Simulation summary

Within r²SCAN, MgTa2S4 (Imm2) is found to have a vibrational Helmholtz free energy at 50 K of 46 meV atom⁻¹, a vibrational Helmholtz free energy at 100 K of 44 meV atom⁻¹, a vibrational Helmholtz free energy at 200 K of 32 meV atom⁻¹, a vibrational Helmholtz free energy at 298 K of 11 meV atom⁻¹, a vibrational Helmholtz free energy at 600 K of -94 meV atom⁻¹ and a vibrational Helmholtz free energy at 1000 K of -292 meV atom⁻¹.

MnAsO4·H2O (C2/c) was studied in r2SCAN+U, where its vibrational Helmholtz free energy at 50 K equals 130 meV atom⁻¹, its vibrational Helmholtz free energy at 100 K equals 129 meV atom⁻¹, its vibrational Helmholtz free energy at 200 K equals 122 meV atom⁻¹, its vibrational Helmholtz free energy at 298 K equals 109 meV atom⁻¹, its vibrational Helmholtz free energy at 600 K equals 41 meV atom⁻¹ and its vibrational Helmholtz free energy at 1000 K equals -96 meV atom⁻¹.

Within r²SCAN, Mg2Sn3O8 (P63mc) is found to have a vibrational Helmholtz free energy at 50 K of 70 meV atom⁻¹, a vibrational Helmholtz free energy at 100 K of 69 meV atom⁻¹, a vibrational Helmholtz free energy at 200 K of 62 meV atom⁻¹, a vibrational Helmholtz free energy at 298 K of 48 meV atom⁻¹, a vibrational Helmholtz free energy at 600 K of -31 meV atom⁻¹ and a vibrational Helmholtz free energy at 1000 K of -190 meV atom⁻¹.

Within r²SCAN, Bi1 Ca2 O6 Ta1 (Cmc21) is found to have a vibrational Helmholtz free energy at 50 K of 58 meV atom⁻¹, a vibrational Helmholtz free energy at 100 K of 55 meV atom⁻¹, a vibrational Helmholtz free energy at 200 K of 43 meV atom⁻¹, a vibrational Helmholtz free energy at 298 K of 22 meV atom⁻¹, a vibrational Helmholtz free energy at 600 K of -80 meV atom⁻¹ and a vibrational Helmholtz free energy at 1000 K of -272 meV atom⁻¹.

O9 P2 Ti2 (P-1) was studied in r²SCAN, where its vibrational Helmholtz free energy at 50 K equals 92 meV atom⁻¹, its vibrational Helmholtz free energy at 100 K equals 91 meV atom⁻¹, its vibrational Helmholtz free energy at 200 K equals 84 meV atom⁻¹, its vibrational Helmholtz free energy at 298 K equals 70 meV atom⁻¹ and its vibrational Helmholtz free energy at 1000 K equals -149 meV atom⁻¹.

potassium hexafluoroplatinate(IV) (P-3m1) was studied in r²SCAN, where its vibrational Helmholtz free energy at 50 K equals 46 meV atom⁻¹, its vibrational Helmholtz free energy at 100 K equals 43 meV atom⁻¹, its vibrational Helmholtz free energy at 200 K equals 26 meV atom⁻¹, its vibrational Helmholtz free energy at 298 K equals 0.0 meV atom⁻¹, its vibrational Helmholtz free energy at 600 K equals -118 meV atom⁻¹ and its vibrational Helmholtz free energy at 1000 K equals -333 meV atom⁻¹.

Within r2SCAN+U, Co1 Fe1 O12 Ta4 (Cmmm) is found to have a vibrational Helmholtz free energy at 50 K of 67 meV atom⁻¹, a vibrational Helmholtz free energy at 100 K of 65 meV atom⁻¹, a vibrational Helmholtz free energy at 200 K of 55 meV atom⁻¹, a vibrational Helmholtz free energy at 298 K of 39 meV atom⁻¹, a vibrational Helmholtz free energy at 600 K of -49 meV atom⁻¹ and a vibrational Helmholtz free energy at 1000 K of -221 meV atom⁻¹.

Within r²SCAN, 6H hexagonal perovskite Ba3SrTa2O9 is found to have a vibrational Helmholtz free energy at 50 K of 53 meV atom⁻¹, a vibrational Helmholtz free energy at 100 K of 49 meV atom⁻¹, a vibrational Helmholtz free energy at 200 K of 34 meV atom⁻¹, a vibrational Helmholtz free energy at 298 K of 9 meV atom⁻¹, a vibrational Helmholtz free energy at 600 K of -103 meV atom⁻¹ and a vibrational Helmholtz free energy at 1000 K of -309 meV atom⁻¹.

Ag1 Cr2 S4 (Fd-3m) was studied in r²SCAN, where its vibrational Helmholtz free energy at 50 K equals 40 meV atom⁻¹, its vibrational Helmholtz free energy at 100 K equals 38 meV atom⁻¹, its vibrational Helmholtz free energy at 200 K equals 23 meV atom⁻¹, its vibrational Helmholtz free energy at 298 K equals -1 meV atom⁻¹, its vibrational Helmholtz free energy at 600 K equals -117 meV atom⁻¹ and its vibrational Helmholtz free energy at 1000 K equals -330 meV atom⁻¹.

Ba2 Co1 O7 Si2 (P-421m) was studied in r2SCAN+U, where its vibrational Helmholtz free energy at 50 K equals 74 meV atom⁻¹, its vibrational Helmholtz free energy at 100 K equals 72 meV atom⁻¹, its vibrational Helmholtz free energy at 200 K equals 62 meV atom⁻¹, its vibrational Helmholtz free energy at 298 K equals 44 meV atom⁻¹, its vibrational Helmholtz free energy at 600 K equals -46 meV atom⁻¹ and its vibrational Helmholtz free energy at 1000 K equals -218 meV atom⁻¹.

Within r²SCAN, ZrRuTe (F-43m) is found to have a vibrational Helmholtz free energy at 50 K of 31 meV atom⁻¹, a vibrational Helmholtz free energy at 100 K of 28 meV atom⁻¹, a vibrational Helmholtz free energy at 200 K of 10 meV atom⁻¹, a vibrational Helmholtz free energy at 298 K of -18 meV atom⁻¹, a vibrational Helmholtz free energy at 600 K of -148 meV atom⁻¹ and a vibrational Helmholtz free energy at 1000 K of -380 meV atom⁻¹.

Within r2SCAN+rVV10, Cu1 Gd2 K1 Se4 (Cmcm) is found to have a vibrational Helmholtz free energy at 50 K of 22 meV atom⁻¹, a vibrational Helmholtz free energy at 100 K of 17 meV atom⁻¹, a vibrational Helmholtz free energy at 200 K of -8 meV atom⁻¹, a vibrational Helmholtz free energy at 298 K of -44 meV atom⁻¹, a vibrational Helmholtz free energy at 600 K of -199 meV atom⁻¹ and a vibrational Helmholtz free energy at 1000 K of -464 meV atom⁻¹.

copper niobate (P-1) was studied in r²SCAN, where its vibrational Helmholtz free energy at 50 K equals 70 meV atom⁻¹, its vibrational Helmholtz free energy at 100 K equals 69 meV atom⁻¹, its vibrational Helmholtz free energy at 200 K equals 60 meV atom⁻¹, its vibrational Helmholtz free energy at 298 K equals 44 meV atom⁻¹, its vibrational Helmholtz free energy at 600 K equals -40 meV atom⁻¹ and its vibrational Helmholtz free energy at 1000 K equals -207 meV atom⁻¹.

Within r²SCAN, C1 N4 O2 Rb1 (C2/c) is found to have a vibrational Helmholtz free energy at 50 K of 112 meV atom⁻¹, a vibrational Helmholtz free energy at 100 K of 109 meV atom⁻¹, a vibrational Helmholtz free energy at 200 K of 97 meV atom⁻¹, a vibrational Helmholtz free energy at 298 K of 79 meV atom⁻¹, a vibrational Helmholtz free energy at 600 K of -4 meV atom⁻¹ and a vibrational Helmholtz free energy at 1000 K of -161 meV atom⁻¹.

Li1 O5 Te1 V1 (P212121) was studied in r²SCAN, where its vibrational Helmholtz free energy at 50 K equals 71 meV atom⁻¹, its vibrational Helmholtz free energy at 100 K equals 69 meV atom⁻¹, its vibrational Helmholtz free energy at 200 K equals 59 meV atom⁻¹, its vibrational Helmholtz free energy at 298 K equals 43 meV atom⁻¹, its vibrational Helmholtz free energy at 600 K equals -44 meV atom⁻¹ and its vibrational Helmholtz free energy at 1000 K equals -213 meV atom⁻¹.

Ca3 O6 Se1 (R-3) was studied in r²SCAN, where its vibrational Helmholtz free energy at 50 K equals 68 meV atom⁻¹, its vibrational Helmholtz free energy at 100 K equals 67 meV atom⁻¹, its vibrational Helmholtz free energy at 200 K equals 60 meV atom⁻¹, its vibrational Helmholtz free energy at 298 K equals 46 meV atom⁻¹, its vibrational Helmholtz free energy at 600 K equals -33 meV atom⁻¹ and its vibrational Helmholtz free energy at 1000 K equals -194 meV atom⁻¹.

Within r²SCAN, filled skutterudite LaRu4As12 (Im-3) is found to have a vibrational Helmholtz free energy at 50 K of 34 meV atom⁻¹, a vibrational Helmholtz free energy at 100 K of 31 meV atom⁻¹, a vibrational Helmholtz free energy at 200 K of 15 meV atom⁻¹, a vibrational Helmholtz free energy at 298 K of -11 meV atom⁻¹, a vibrational Helmholtz free energy at 600 K of -136 meV atom⁻¹ and a vibrational Helmholtz free energy at 1000 K of -359 meV atom⁻¹.

As1 Ba1 Cr1 O6 (P312) was studied in r2SCAN+U, where its vibrational Helmholtz free energy at 50 K equals 72 meV atom⁻¹, its vibrational Helmholtz free energy at 100 K equals 70 meV atom⁻¹, its vibrational Helmholtz free energy at 200 K equals 61 meV atom⁻¹, its vibrational Helmholtz free energy at 298 K equals 45 meV atom⁻¹, its vibrational Helmholtz free energy at 600 K equals -40 meV atom⁻¹ and its vibrational Helmholtz free energy at 1000 K equals -206 meV atom⁻¹.

Ag1 Cr2 O8 Y1 (I-4m2) was studied in r²SCAN, where its vibrational Helmholtz free energy at 50 K equals 70 meV atom⁻¹, its vibrational Helmholtz free energy at 100 K equals 67 meV atom⁻¹, its vibrational Helmholtz free energy at 200 K equals 55 meV atom⁻¹, its vibrational Helmholtz free energy at 298 K equals 36 meV atom⁻¹, its vibrational Helmholtz free energy at 600 K equals -60 meV atom⁻¹ and its vibrational Helmholtz free energy at 1000 K equals -241 meV atom⁻¹.